Computed values

SrPd₄Pt₂ [I4/mmm]
functional: r2SCAN meta-GGA
magnitude of the Pd quadrupole coupling constant: 66.3 MHz
highest-frequency Pd NQR line: 17.6 MHz

In₂AlGaAs₂Sb₂ [Pm], +1.5% biaxial strain in the (001) plane
functional: HSE06 hybrid DFT
calculated lowest direct band-gap energy E_dir: 0.434 eV

Mn₂ZnGa [I4/mmm], double counting: fixed, bands: r2scan, kelvin: 600
functional: r²SCAN+DMFT at 600 K with a fixed double counting
magnetic-ion contribution to the states at the poorer edge of the DMFT gap (0 if there is no gap or a wide band sets it): 0.00 %
DMFT lasting moment m averaged over the Mn sites: 2.93 μB

CsZnFe2Cl8 [C2/m], 57Fe Mössbauer spectrum
functional: r²SCAN+rVV10
Fe Mössbauer isomer shift with respect to α-iron: 0.56 mm/s
iron quadrupole splitting Δ: 1.53 mm/s
principal component of the electric field gradient at the iron site: 8.93 ×10²¹ V/m²
EFG asymmetry parameter η at the Fe site: 0.41
Fe spin moment within the atomic sphere: 3.63 μB

Rb₃NaV₂O₇ [C2/m]
functional: HSE06 hybrid DFT
calculated electronic band gap: 5.07 eV

GdGa₂ [P6/mmm]
functional: r2SCAN meta-GGA
closest Ga–Ga contact distance: 2.42 Å
Gd–Ga nearest-neighbor distance: 3.20 Å

AlGe₂As(152) slab [Pmm2]
functional: r2SCAN meta-GGA
remark: may be polar
surface energy per unit area: 1.03 J/m²

LiAgBi₂S₄ [P2/m]
functional: r2SCAN meta-GGA
conduction-band effective mass: 0.27 m_0

BiRu₂O₆ [P3̄1m]
functional: r2SCAN meta-GGA
C11: 257 GPa
C12: 121 GPa
C13: 111 GPa
C33: 156 GPa
C44: 77.4 GPa
C15: 11.7 GPa

C₂₆H₃₂N₁₀NiS₂ [P1̄]
functional: r²SCAN+rVV10
principal component of the electric field gradient at the nickel site: -2.38 ×10²¹ V/m²
EFG asymmetry parameter η at the Ni site: 0.99
magnitude of the Ni quadrupole coupling constant: 9.33 MHz
highest-frequency Ni NQR line: 5.37 MHz
principal component of the electric field gradient at the sulfur site: 21.3 ×10²¹ V/m²
EFG asymmetry parameter η at the S site: 0.03

ordered Sn₀.₅Ge₀.₅S₂ [I4̄], +4.5% biaxial strain in the (100) plane
functional: DFT-LDA
minimum optical phonon frequency ω_min at the Γ point (imaginary modes negative): 58.93 cm^-1

Ba₂PdAu₃Al₄ [P4̄m2]
functional: r2SCAN meta-GGA
Au–Al nearest-neighbor distance: 2.59 Å
Pd–Al nearest-neighbor distance: 2.59 Å
Ba–Pd nearest-neighbor distance: 3.47 Å